Calculated properties

Crystal  Space group  Theory  Remark  Result
WRuSiGe3  Cm  DFT-r2SCAN  -  unit-cell volume (Z = 2) 174.0 Å³
Li3Bi  P63/mmc  DFT-PBE  -  unit-cell volume 169.0 Å³; number of atoms in the cell 8
Zn8MnTa15N32  P1  DFT-r2SCAN  -  unit-cell volume 660.8 Å³; number of formula units Z 1
ordered Na1.5Li0.5O  Pn-3m  PET-OMAD-S (machine-learned potential)  -  unit-cell volume (12 atoms) 154.9 Å³
TiTaGe2Si2  F222  MACE-MPA-0 (machine-learned potential)  -  unit-cell volume 365.7 Å³; number of atoms in the cell 24; volume per atom 15.24 Å³
ScNi4In  Cmmm  DFT-HSE06  -  unit-cell volume (12 atoms) 171.8 Å³
Ba2Mg6Ge3  P-62m  DFT-r2SCAN  -  unit-cell volume (Z = 1) 288.6 Å³
Ca3Co16MnO32  P1  r2SCAN+U  -  unit-cell volume 586.0 Å³; number of atoms in the cell 52; volume per atom 11.27 Å³
InSbSe2  R-3m  DFT-PBEsol  -  unit-cell volume (hexagonal axes) 313.5 Å³; number of formula units Z 3
Zr2C  P-3m1  DFT-HSE06  -  unit-cell volume (Z = 1) 51.91 Å³
CeScCdH7  C2/m  r2SCAN+rVV10  -  unit-cell volume (80 atoms) 916.0 Å³
LiBO2  C2/c  HSE06+D3  -  unit-cell volume (16 atoms) 153.2 Å³
SO  P31  r2SCAN+rVV10  -  unit-cell volume (Z = 6) 239.2 Å³
ScIr4In4  R-3m  DFT-r2SCAN  -  unit-cell volume (hexagonal axes) 983.3 Å³; number of atoms in the cell 54; volume per atom 18.21 Å³
HfNb4  Fmmm  SOGGA  -  unit-cell volume (20 atoms) 360.7 Å³
KNbS3  R3m  DFT (LDA)  -  unit-cell volume (hexagonal axes, Z = 3) 332.4 Å³
hexagonal ReB2  P63/mmc  PET-OMAD-S (machine-learned potential)  -  unit-cell volume 53.81 Å³; number of formula units Z 2
Ga4ISe2S  Cm  DFT-PBE  doubtful  unit-cell volume (Z = 2) 453.3 Å³
stannite Cu2BeSnS4  -  r2SCAN+rVV10  -  unit-cell volume (Z = 2) 289.8 Å³; volume per atom 18.11 Å³
BaB6  Pm-3m  BLYP  -  unit-cell volume (7 atoms) 79.73 Å³; volume per atom 11.39 Å³
KZrS2  R-3m  DFT-r2SCAN  -  unit-cell volume (hexagonal axes) 270.0 Å³; number of formula units Z 3; volume per atom 22.50 Å³
RbCdAsO4  P21/m  DFT-r2SCAN  -  unit-cell volume 237.3 Å³; number of formula units Z 2
Fe5Co2  R-3m  DFT-r2SCAN  -  unit-cell volume (hexagonal axes, 21 atoms) 241.5 Å³
α-MoB2  -  DFT-PBEsol  -  unit-cell volume 25.86 Å³; number of formula units Z 1
TiTaAl2  Pmmm  PET-OMat-S (machine-learned potential)  -  unit-cell volume 65.93 Å³; number of formula units Z 1
As2TeSe2  C2/m  DFT-r2SCAN  -  unit-cell volume 552.4 Å³; number of formula units Z 4; volume per atom 27.62 Å³
ordered AlAs0.5Sb0.5  R3m  DFT-PBEsol  -  unit-cell volume (hexagonal axes) 311.5 Å³; number of atoms in the cell 12
Zr2TiS3Se3  R3  HSE06+D3  -  unit-cell volume (hexagonal axes) 629.7 Å³; number of atoms in the cell 27
Rb2SnF6  P-3m1  DFT-PBE  -  unit-cell volume 164.1 Å³; number of formula units Z 1
HfPd3  R-3m  r2SCAN+rVV10  -  unit-cell volume (hexagonal axes, Z = 9) 561.6 Å³
ordered Hg0.75Cd0.25Se  Pmn21  HSE06+D3  -  unit-cell volume 449.1 Å³; number of atoms in the cell 16
RbCrF4  P4/mbm  r2SCAN+rVV10  -  unit-cell volume 174.6 Å³; number of atoms in the cell 12